First-principles data

crystal, symmetry, method, result
AlCa2FeO5, Ima2, r²SCAN+U, unit cell volume 432.4 Å³; number of atoms in the cell 36; volume per atom 12.01 Å³
Cr2S5Sn2, Pnma, r²SCAN+rVV10, unit cell volume 759.6 Å³; number of atoms in the cell 36